First-principles data

compound & symmetry & system & functional & result \\
\hline
TiTa$_2$O$_7$ & C2/m & - & r2SCAN+U & ΔE$_f$ -3.19 eV atom⁻¹ \\
ordered Mo$_{0.5}$W$_{0.5}$O$_3$ & P4mm & - & PET-OMAD-S (machine-learned potential) & average volume per atom 13.9 Å³ per atom \\
Li$_2$PdO$_2$ & Immm & Pd$_{\mathrm{Li}}$ defect & r2SCAN with HSE06 band edges & emission FWHM at 300 K for electron capture in charge state +1 0.39 eV \\
C$_{20}$H$_{25}$NO$_5$ & P1 & - & r2SCAN+rVV10 & principal component of the electric field gradient at the nitrogen site -11.5 ×10²¹ V/m²; N quadrupolar asymmetry parameter η$_Q$ 0.04; magnitude of the N quadrupole coupling constant 5.68 MHz; highest ν$_{NQR}$(N) 4.31 MHz \\
Ba$_4$As$_2$O(001)/LiRhO$_2$(0001) heterostructure & - & - & r2SCAN+rVV10 with HSE06 band edges & valence band offset ΔE$_v$ (positive if lower in LiRhO$_2$) 2.62 eV; conduction band offset ΔE$_c$ (positive if lower in LiRhO$_2$) 0.37 eV \\
LuSc3S3O4 & Amm2 & - & DFT (PBEsol) & total (electronic + ionic) dielectric constant 30.6 \\
V$_2$WRh$_9$ & P4/mmm & - & r2SCAN meta-GGA & Drude plasma energy ħΩ_p 5.29 eV; rms electron group velocity at E$_F$ 5.23 ×10⁵ m/s; figure of merit ρ$_{0λ}$ 9.71 ×10⁻¹⁶ Ω m²; lowest free-carrier plasma energy 4.97 eV; plasma frequency along the direction where it is highest 5.45 eV; ρλ product along the best axis 9.24 ×10⁻¹⁶ Ω m² \\
Ru$_3$Si(100) surface & P4/mmm & terminated by half a plane of Ru, with RuSi beneath & r2SCAN meta-GGA & out-of-plane displacement of outer ruthenium atoms (positive away from the slab centre) -0.19 Å \\
Y2IrGe2 & C2/m & - & HSE06 hybrid DFT & mass per unit volume 8.30 g/cm3; energy above the lowest-energy combination of other phases -13 meV per atom \\
Ca$_5$Mg$_2$ & R-3m & - & r2SCAN meta-GGA & average volume per atom 36.1 Å³ per atom \\
CuZnIrO$_4$ & Imma & Mössbauer signal from 193Ir nuclei & r2SCAN meta-GGA & δ(Ir) relative to metallic Ir -0.98 mm/s \\
Ba$_2$SnTe$_3$ & C2/c & - & HSE06 hybrid DFT & calculated VBM–CBM gap 2.21 eV \\
Ca$_2$Au$_7$In & P-4m2 & - & r2SCAN meta-GGA & magnitude of the In quadrupole coupling constant 25.4 MHz; highest ν$_{NQR}$(In) 4.24 MHz \\
VWGe$_2$Si$_2$ & P4mm & - & r2SCAN meta-GGA & out-of-plane (c-axis) ρλ product 43.70 10⁻¹⁶ Ω m² \\
K-doped Cu at 650 K & - & - & r2SCAN meta-GGA & grain boundary segregation free energy -1.81 eV; segregation energy at the most favourable site -1.99 eV; misfit volume ΔV 16.7 Å³ \\
P-6m2 NbN(10-10) on P-3m1 CaMg2As2(10-11), fit 2 & - & - & r2SCAN+rVV10 & minimum interfacial distance 1.97 Å; interface dipole barrier 1.45 eV \\